r2SCAN gives Ni15O24Ti4 (P-3m1) a Weiss constant θ of -180 K.
r2SCAN gives Ru2Y2Zn (Immm) a Weiss constant θ of 80 K.
r2SCAN predicts that FeGaMo (P-62m) has a Weiss constant θ of -1350 K.
r2SCAN predicts that AgF6PdZn (C2/c) (remark: Some of its fitted couplings may be false, so none of these values can be relied on) has a Weiss constant θ of 1.3 K.
r2SCAN gives CCo2Ga2La2 (C2/m) (remark: The state that began with all its spins parallel has lost its moments, and lies 25 meV per spin above this order in r2SCAN, which is far less than parallel spins do in the model. So its spins don't follow the model, and none of these values can be relied on) a Weiss constant θ of -202 K.
r2SCAN gives AgCa2CoN (P4/mmm) a Weiss constant θ of -580 K and a bandwidth of the spin-wave dispersion of 499 meV.
r2SCAN+U gives O12Sr4Ti3V (I4/mmm) a Weiss constant θ of -8.0 K.
r2SCAN+U+rVV10 gives Br6MnNaTl (P312) a Weiss constant θ of -68 K.
r2SCAN predicts that O8Tc2V (C2/m) has a Weiss constant θ of -733 K.
r2SCAN+rVV10 gives Cs2GdS4Y (P-3m1) a Weiss constant θ of -12 K.
r2SCAN+rVV10 gives AgO8S2Te (C2/m) a Weiss constant θ of -41 K.
r2SCAN+U gives CoO6Sr2Ti (Fm-3m) a Weiss constant θ of -18 K and a velocity of the slowest spin waves of 3.6 km/s.